First-principles data

- ZnPdNa in Pnma: r2SCAN unit cell volume 223.2 Å³, number of formula units Z 4
- MoW₂Ta₂ in I4mm: LDA conventional cell volume 159.6 Å³, number of formula units Z 2
- RhAsSe in P2₁3: r2SCAN unit cell volume (Z = 4) 212.7 Å³
- MnMg₃O₅ in C2/m: HSE06 unit-cell volume 357.1 Å³, number of formula units Z 4
- PbKCl₃ in Pnma: r²SCAN+rVV10 volume of the unit cell (20 atoms) 558.8 Å³
- GaPd₂ in Pnma: r²SCAN+D4 volume of the unit cell (12 atoms) 173.4 Å³
- BiSbSTe₂ in Cm: rev-vdW-DF2 unit-cell volume 611.1 Å³, number of formula units Z 4
- Ta₃Te₄ in P6₃/m: MACE-MPA-0 (machine-learned potential) cell volume V (Z = 2) 361.6 Å³
- OsRhLi₄O₆ in C2/m: r2SCAN volume of the unit cell 212.6 Å³, number of atoms in the cell 24
- ScCsBr₃ in P6₃/mmc: r²SCAN+rVV10 unit cell volume 318.1 Å³, number of atoms in the cell 10, volume per atom 31.81 Å³
- GaN in P63/mmc: PBEsol cell volume V (Z = 2) 38.56 Å³
- AuTi₂C in P6₃/mmc: PBEsol conventional cell volume (8 atoms) 108.0 Å³
- MgHfCu2Ga2 in P-3m1: PET-OMAD-S (machine-learned potential) cell volume 94.09 Å³, number of atoms in the cell 6
- CaPtBe2 in R-3m: r2SCAN cell volume (hexagonal axes) 559.1 Å³, number of atoms in the cell 36
- CoAg2Al2 in Fmmm: SevenNet-0 (machine-learned potential) unit-cell volume (20 atoms) 314.2 Å³, volume per atom 15.71 Å³
- NiCe₂LiS₅ in Cmc2₁: r2SCAN unit cell volume 712.8 Å³, number of atoms in the cell 36
- Ga₃Al₃AgSr in P4mm: HSE06 unit-cell volume (Z = 1) 164.8 Å³
- PbAlO₄B in Pnma: revPBE conventional cell volume 350.0 Å³, number of formula units Z 4, volume per atom 12.50 Å³
- TiYN₂ in R3̄m: HSE06 unit cell volume (hexagonal axes, Z = 3) 138.4 Å³
- Ga₄Ag₃PdBa₂ in P4̄m2: HSE06 cell volume V 234.8 Å³, number of formula units Z 1
- neodymium orthovanadate in I4₁/amd: revPBE+D3 volume of the conventional unit cell 350.9 Å³, number of atoms in the cell 24
- MnPd4Ni4 in I4/mmm: MACE-MPA-0 (machine-learned potential) unit cell volume (18 atoms) 239.6 Å³
- Ga₃AlAs₃Bi in Amm2: r2SCAN volume of the unit cell 398.7 Å³, number of formula units Z 2
- CuMnCs₂I₆ in P3̄m1: PET-OMat-S (machine-learned potential) cell volume 401.1 Å³, number of atoms in the cell 10